First-principles data

- wurtzite-derived CdGeN₂: DFT (r2SCAN) (remark: without LO-TO splitting) maximum zone-center phonon frequency (no LO-TO splitting) 806 1/cm
- NiSn2 (Fm-3m): DFT (PBEsol) (remark: doubtful) density of states within about 0.4 eV of the Fermi energy 0.381 states/eV per atom
- Sr2SnO4 (P42/ncm), O 1s core level: hybrid DFT (HSE06) binding energy relative to the valence band maximum 526.26 eV
- Au, dilute Bi impurity: DFT (r2SCAN) (remark: it replaces Au) ΔH_sol (elemental solute reference) 0.68 eV, solution enthalpy at the solid solubility limit 0.71 eV, ΔV 11.3 Å³ per solute atom, binding energy Eb of the most strongly bound adjacent solute–vacancy pair 0.21 eV
- trigonal Ti₂C (R3̄m), spin-orbit: if heavy: linear response in r2SCAN electron-phonon interaction constant λ 0.40
- Au₂GeSe₃ (Imm2): DFT (PBEsol) min. optical phonon freq. at Γ (imag. as negative) -29.35 1/cm
- Ni₂ScSbO₆ (R3): PBEsol+U frequency of the strongest IR mode 407 1/cm, band strength A of the most intense IR absorption 1836 km/mol, IR intensity summed over all modes 7630 km/mol, frequency of the highest polar LO mode 697 1/cm
- ScVRu₂ (Fm3̄m): DFT (r2SCAN) interband ε2 at 3 eV 26, interband ε2 at 5 eV 13
- BaSrCa₂Te₄ (P2/m): r2SCAN+rVV10 shear elastic modulus 23.2 GPa, Young's modulus 57.8 GPa, Poisson ratio 0.25, ρ 4.71 g/cm³, bulk modulus B 37.8 GPa, universal anisotropy factor AU 0.88
- NbV₂W₂ (R3̄m): DFT (r2SCAN) plasma frequency 5.53 eV, √⟨v_F²⟩ 3.99 ×10⁵ m/s, figure of merit ρ0λ 7.35 ×10⁻¹⁶ Ω m², minimum plasma energy ħω_p 5.44 eV, largest principal plasma frequency 5.57 eV, ρλ along the most favorable axis 7.22 ×10⁻¹⁶ Ω m²
- Mg3Zn16AlO(OH)20F19 (P1): derived from HSE06, and from the study of self-trapping (r2SCAN, with the carrier's self-interaction removed), with any spin-orbit correction calculated band gap (including any spin-orbit correction) minus the self-trapped hole level depth 2.31 eV
- As₄S₃ (R3m): r2SCAN+rVV10 bulk modulus K 12 GPa [measured: As4S3 (dimorphite, Pnma): bulk modulus = 17 GPa (isothermal, static compression)]
- InGa₃P₃As (Amm2): AM05 calculated largest Eg near the Fermi energy 0.868 eV, calculated E_LUMO − E_HOMO 0.868 eV
- InP, (V(In) + O(P)) complex: DFT (r2SCAN) (remark: O_P–v_In(+4) can rearrange into a lower defect; the host may rearrange around O_P–v_In(+4); O_P–v_In(+2) can rearrange into a lower defect; O_P–v_In can rearrange into a lower defect; the host may rearrange around O_P–v_In(+2); at or just beyond a band edge in HSE06) (+4/+2) defect level above the top of the valence band -0.35 eV
- PtAsTe₄ (C2/m): r2SCAN+rVV10 D(EF) 0.40 per eV per atom
- WPd8 (I4/mmm): DFT (r2SCAN) D(EF) 0.65 per eV per atom
- half-Heusler LiInSn (F-43m): HSE06 with spin–orbit coupling intrinsic thermopower at 300 K with a scattering rate proportional to the density of states -27 μV/K, intrinsic thermopower at 600 K with a scattering rate proportional to the density of states -21 μV/K, intrinsic thermopower at 900 K with a scattering rate proportional to the density of states -6 μV/K
- Hg4CdF12 (I4/mmm): DFT (r2SCAN) unscreened intraband plasma energy 2.33 eV, smallest eigenvalue of the unscreened plasma frequency tensor 1.76 eV, lowest plasmon excitation energy 1.80 eV, spectral width of the transmission window above the plasmon 0.32 eV, percentage of solar radiation absorbed by an opaque slab 69 %, daylight transmission at 10 nm thickness 86 %
- galena (PbS) (Fm3̄m): r2SCAN with spin–orbit coupling (remark: The undoped crystal's own electrons and holes change the coefficient by 10 μV/K or more up to 10¹⁸ per cm³ at 300 K, up to 10¹⁹ at 600 K and up to 10¹⁹ at 900 K, and the second set's often at heavier doping and lower temperature too. Those values hang on the gap, and on giving electrons and holes the same relaxation time. r2SCAN usually makes a gap too narrow. HSE06 gives these bands a gap of 0.29 eV) undoped conductivity σ divided by scattering time τ at 300 K 0.089 ×10¹⁸ per Ω m s, undoped conductivity σ divided by scattering time τ at 600 K 0.91 ×10¹⁸ per Ω m s, undoped conductivity σ divided by scattering time τ at 900 K 2.7 ×10¹⁸ per Ω m s
- BaCu₃O₄ (Cmmm), neutral V(Ba) defect, Ba-rich: DFT (r2SCAN) defect formation energy (no ionic relaxation) 7.58 eV, ΔM_net 0.0 μ_B
- cubic AgSbF₆(100) covered by tetragonal MoB(001): r2SCAN+rVV10 (remark: this method failed a lab check: work of separation) separation work 0.919 J m-2
- orthorhombic SrZrO₃ (Pnma), Oᵢ defect, in the growth that favours it most: r2SCAN with HSE06 band edges E_form at the VBM (q = +1) 1.20 eV, E_form at the VBM (q = 0) 2.00 eV, E_form at the VBM (q = -1) 4.81 eV, E_form at the VBM (q = -2) 7.41 eV
- Cs₂GeS₃ (C2/m): r2SCAN+rVV10 shifted to the HSE06 gap long-wavelength refractive index 1.95, optical dielectric constant 3.80, refractive index at 589 nm 2.01, long-wavelength birefringence 0.114, birefringence at 589 nm 0.135, Abbe no. 21
- CsRb₂NbSe₃Te (Cm), +3% uniaxial strain along [010]: PET-OMat-S (machine-learned potential) cell volume per atom 42 Å3/atom
- Ca₂Pd₃Ge₂ (C2/m): DFT (r2SCAN) E_f -0.8 eV/atom
- Rh₄IrZn (Pmmm), 193Ir Mössbauer effect: DFT (r2SCAN) iridium isomer shift referenced to metallic iridium 0.62 mm/s
- Sc₃Ru₂RhGa₃ (P6̄2m): DFT (r2SCAN) unscreened intraband plasma energy 3.19 eV, lowest plasmon excitation energy 14.89 eV, percentage of solar radiation absorbed by an opaque slab 42 %, daylight transmission at 10 nm thickness 26 %, width of the hyperbolic region 0.00 eV, mean imaginary part of the interband dielectric function from 800 to 2500 nm 47
- Sr2MnPt3Si4 (P-4m2): DFT (r2SCAN) C11 186 GPa, C12 56.2 GPa, C13 88.2 GPa, C33 164 GPa, C44 65.8 GPa, C66 34.1 GPa
- Ti₂NbAs₂ (P4/mbm): DFT (r2SCAN) L* value 76, CIELAB a* 2, b* (CIELAB color) 5, C* (CIELAB color) 5
- Cu₂TiS₃ (P2₁/m): hybrid DFT (HSE06) calculated E_gap 1.2 eV
- Sc₅Cu₄Ga (P4/mmm): DFT (r2SCAN) C11 135 GPa, C12 71.5 GPa, C13 75.1 GPa, C33 133 GPa, C44 58.3 GPa, C66 56.9 GPa
- rhombohedral LaAlO₃(011̄2) covered by cubic PbTiO₃(100): r2SCAN+rVV10 shortest interatomic distance across the interface 1.77 Å